Tl2TaF7 in C2/c was studied in DFT-r2SCAN, where its energy above the convex hull equals 10 meV atom⁻¹, its E_coh equals 4.79 eV/atom, its ρ_calc equals 7.06 g/cm³ and its energy of formation including the spin-orbit interaction equals -2.920 eV/atom.
bilayer FeNiTe4 was studied in r²SCAN+rVV10 (remark: this method failed a lab check: work of separation), where its work of adhesion (Wad) equals 0.492 J m-2.
Within DFT-r2SCAN, CaCu4Sn2 in I4/mcm is found to have a calculated energy gap of 0.00 eV.
Within DFT-HSE06, NaLiZnP2O7 in C2221 is found to have a calculated smallest direct band-gap energy Eg,dir of 6.39 eV and a bandgap calculated with spin–orbit coupling (SOC) of 6.39 eV.
Bi substituting for S in V2CS2 in R-3m (1 in 14) was studied in optB88-vdW, where its density of states within about 0.4 eV of the Fermi energy equals 0.418 states/eV per atom.
perovskite TlCrO3 was studied in r²SCAN+U, where its total magnetic moment per atom equals 0.00 μB per atom.
Within DFT-r2SCAN, ScCuAl2 in Cmcm is found to have a n(Sc 3d) per atom summed over filled states of 1.9, a centroid of the occupied Sc 3d PDOS (EF = 0) of -2.09 eV, a n(Cu 3d) per atom summed over filled states of 9.7, a centroid of the occupied Cu 3d PDOS (EF = 0) of -4.27 eV, a n(Al 3p) per atom summed over filled states of 2.5 and a centroid of the occupied Al 3p PDOS (EF = 0) of -3.45 eV.
a film of a-TaYO4 on GaN was studied in r²SCAN with hybrid band edges (remark: a learned potential made the glass; this method failed a lab check: barrier for electrons), where its conduction band offset (TaYO4 relative to GaN) equals 1.62 eV.
Within HSE06, as a correction to r²SCAN+rVV10, the (110) LiAsN2 surface in I-42d (against: water) (remark: a learned potential puts a cut that couldn't be used 0.29 J/m² lower) is found to have a surface HSE06 ionization potential of 7.47 eV and a surface EA (HSE06) of 2.39 eV.
Within DFT-r2SCAN, Li4TaO5 in I4/m (remark: has imaginary modes; may be too low, without LO-TO splitting) is found to have a maximum phonon wavenumber of 788 1/cm.
Cs2Fe(SO4)2·2H2O in P-1 was studied in DFT-HSE06, where its calculated energy gap equals 4.36 eV.
Within DFT-r2SCAN, Gd2PuO6 in P-3m1 is found to have a ΔHf of -3.33 eV/atom.
Within r²SCAN+rVV10, La4BiSb2Te in P2/m is found to have a N(EF) with SOC of 0.30 per eV per atom.
melilite-type Y2Be2SiO7 was studied in DFT-r2SCAN (remark: signs depend on the cell's orientation), where its piezoelectric constant e14 equals 0.49 C m⁻² and its piezoelectric constant e36 equals 0.37 C m⁻².
K4CuSi2O7 in P-1 was studied in DFT-r2SCAN, where its average volume per atom equals 16.7 A^3/atom.
The (111) surface of Ba2ZnMoO6 in Fm-3m (ending in half a plane of Zn over BaO3) was studied in DFT-r2SCAN, where its displacement of surface zinc atoms away from the middle of the slab equals -0.60 angstrom.